hexagonal BaAu2 (P6/mmm, no. 191) by r2SCAN+D3(BJ) -> cell volume (Z = 1) 83.55 Å³, volume per atom 27.85 Å³
tetragonal Ca2CdSnCl8 (P4mm, no. 99) by PET-MAD-S 1.6+D3(BJ) (machine-learned potential) -> cell volume 325.8 Å³, number of atoms in the cell 12
orthorhombic MgY2Ag (Amm2, no. 38) by PET-OMat-S (machine-learned potential) -> unit-cell volume 209.1 Å³, number of formula units Z 2
cubic ZnIn2Se4 (Fd-3m, no. 227) by r2SCAN+rVV10 -> unit cell volume 1375 Å³, number of formula units Z 8, volume per atom 24.55 Å³
orthorhombic TiSe3 (Cmcm, no. 63) by r2SCAN+D3(BJ) -> conventional cell volume 349.4 Å³, number of formula units Z 4
tetragonal Zn4GeSTe4 (I4mm, no. 107) by PBEsol -> conventional cell volume 459.2 Å³, number of atoms in the cell 20, volume per atom 22.96 Å³
monoclinic Y2AlTe2I5 (C2/m, no. 12) by r2SCAN0 -> unit cell volume 1687 Å³, number of atoms in the cell 40
cubic Co5RhS8 (F-43m, no. 216) by r2SCAN -> unit cell volume (Z = 4) 845.6 Å³, volume per atom 15.10 Å³
hexagonal LiPt (P-6m2, no. 187) by PET-OMat-S (machine-learned potential) -> unit cell volume (2 atoms) 27.77 Å³
orthorhombic Ba2Pa2O7 (Imma, no. 74) by r2SCAN -> unit cell volume 781.9 Å³, number of atoms in the cell 44
tetragonal Al32Ge16Te15Se (P-4, no. 81) by HSEsol -> cell volume 1667 Å³, number of formula units Z 1
monoclinic Cu2CdGeS3Te (Cm, no. 8) by r2SCAN -> unit cell volume 348.4 Å³, number of formula units Z 2
monoclinic Mg2ClI3 (Pm, no. 6) by r2SCAN+D3(BJ)-ATM -> volume of the unit cell 193.4 Å³, number of formula units Z 1
α-GeTe (R3m) by PBE -> cell volume V (hexagonal axes, 6 atoms) 172.4 Å³
AgBeAuSiTe4 (I-4) by HSE06 -> cell volume (16 atoms) 442.6 Å³
Zr3Co2RuSb3 (P3m1) by r2SCAN -> cell volume 174.8 Å³, number of formula units Z 1